Simulation summary

At the r²SCAN level, Ni12Al3Ge in #123 shows a total magnetic moment of 3.11 μB per formula unit.
According to r²SCAN, Ba2Pt8Ag2Zn7 in C2/m has a net magnetic moment of 0.00 μB per formula unit.
At the HSE06 level, MnNbZn6 in #123 (remark: another spin order may be lower) shows a net magnetic moment of 3.20 μB per formula unit.
According to r²SCAN, Ta3NbW in I4mm has a magnetic moment of 0.00 μB per formula unit.
According to PBE+U, TaV2O6 in #102 (remark: another spin order may be lower) has a total spin moment per formula unit of 3.00 μB.
At the GGA-PBEsol level, Y2ZrN3 in #164 shows a net magnetic moment of 0.00 μB per formula unit.
At the HSE06 level, Ca4Ti3O10 in #26 shows a magnetic moment of 0.00 μB/formula unit.
According to r2SCAN+rVV10, YMgBi2 in #129 has a net magnetic moment of 0.5 μB/formula unit.